Calculated properties

Crystal; Space group; Functional; Result
CsInReO4Br3; P1; HSE06 hybrid DFT; "unit cell volume (Z = 1) 331.4 Å³; volume per atom 33.14 Å³"
BeSe₂Zn; Pmc2₁, no. 26; MS1; unit cell volume (Z = 2) 159.8 Å³
Hf₃N₃W; P4/nmm, no. 129; r2SCAN meta-GGA; "unit cell volume 172.2 Å³; number of atoms in the cell 14"
Li₆Si; R-3m, no. 166; SevenNet-l3i5 (machine-learned potential); "unit cell volume (hexagonal axes) 348.5 Å³; number of formula units Z 3"
MoNi₃O₁₀Te₂; P2₁2₁2₁, no. 19; r2SCAN+U; "unit cell volume 892.8 Å³; number of atoms in the cell 64; volume per atom 13.95 Å³"
TlY₂Zn; Fm-3m, no. 225; r2SCAN meta-GGA; unit cell volume (16 atoms) 399.0 Å³
Cu₂TaTi₃V₆; R3m, no. 160; HSE06 hybrid DFT; "unit cell volume (hexagonal axes) 513.8 Å³; number of atoms in the cell 36"
Mo₄Nb₂Ta; R3m, no. 160; DFT (PBEsol); "unit cell volume (hexagonal axes) 339.5 Å³; number of formula units Z 3; volume per atom 16.17 Å³"